TaMo3ReS10 in Cm, sheet, 1 layer / rVV10 / cleavage energy: 0.46 J/m²
Mo2S3Te in P2/m, sheet, 3 layers / HSE06+D3 / cleavage energy: 0.37 J/m²
monoclinic LiTlCl4 in No. 12, freestanding sheet, 2 layers thick / r2SCAN+D4 / cleavage energy: 0.15 J/m²
rhombohedral SnHgSe2 in No. 160, freestanding sheet, 1L / LDA / cleavage energy: 0.29 J/m²
rhombohedral Sc2Se3 in No. 166, freestanding sheet, 2 layers thick / rVV10 / cleavage energy: 0.37 J/m²
NbS3-I in P-1, sheet, 2 layers / rev-vdW-DF2 / cleavage energy: 0.33 J/m²
monoclinic WMoSSe3 in No. 11, freestanding sheet, 2 layers thick / r2SCAN+D3(BJ)-ATM / cleavage energy: 0.34 J/m²
monoclinic ZrTi2SnSe8 in No. 10, freestanding sheet, 2 layers thick / optPBE-vdW / cleavage energy: 0.35 J/m²
monoclinic W2S3Te in No. 12, freestanding sheet, 2 layers thick / PET-MAD-S 1.6+D3(BJ) (machine-learned potential) / cleavage energy: 0.47 J/m²
rhombohedral Sr2TeBr2 in No. 166, freestanding sheet, 2 layers thick / optB88-vdW / cleavage energy: 0.22 J/m²
orthorhombic In3GaSe3S in No. 26, freestanding sheet, 2 layers thick / HSE06+D3 / cleavage energy: 0.19 J/m²
RhSbS3 in P21/m, sheet, 1 layer / PET-MAD-S 1.6+D3(BJ) (machine-learned potential) / cleavage energy: 0.39 J/m²
monoclinic ZrS2Br2 in No. 12, freestanding sheet, 3 layers thick / SevenNet-0+D3(BJ) (machine-learned potential) / cleavage energy: 0.27 J/m²
rhombohedral SiP in No. 166, freestanding sheet, 2 layers thick / HSE06+D3 / cleavage energy: 0.23 J/m²
orthorhombic TaNiTe2 in No. 53, freestanding sheet, 2 layers thick / r2SCAN+rVV10 / cleavage energy: 0.40 J/m²
InBiS in C2/m, sheet, 2 layers / r2SCAN+D3(BJ) / cleavage energy: 0.36 J/m²
rhombohedral TiTe2 in No. 166, freestanding sheet, 1L / rVV10 / cleavage energy: 0.41 J/m²
monoclinic WMo2S5Te in No. 8, freestanding sheet, 2 layers thick / rVV10 / cleavage energy: 0.49 J/m²
monoclinic HfSSe in No. 8, freestanding sheet, 2 layers thick / rVV10 / cleavage energy: 0.40 J/m²
AlGeTe3 in P-31m, sheet, 2 layers / HSE06+D3 / cleavage energy: 0.20 J/m²
2H-VSe2 in No. 194, freestanding sheet, 3 layers thick / rVV10 / cleavage energy: 0.45 J/m²
orthorhombic TiS5 in No. 63, freestanding sheet, 1L / r2SCAN+D3(BJ) / cleavage energy: 0.33 J/m²
trigonal Y2GeCl2 in No. 164, freestanding sheet, 2 layers thick / rVV10 / cleavage energy: 0.28 J/m²
Bi2Te3-type In2Te3, freestanding sheet, 2 layers thick / optB88-vdW / cleavage energy: 0.43 J/m²